Calculated properties

r2SCAN run on Tm₃Au₃Sb₄ (thulium gold antimonide) (I-43d), temp. 300 K finished: lattice thermal conductivity = 1.2 W/(m K), isotopically pure lattice thermal conductivity = 1.2 W/(m K), lattice thermal conductivity in 100 nm grains = 0.78 W/(m K), lattice thermal diffusivity = 0.68 mm²/s, isochoric heat capacity = 1.72 MJ/(m³ K), heat capacity weighted anharmonic linewidth percent of frequency = 1.7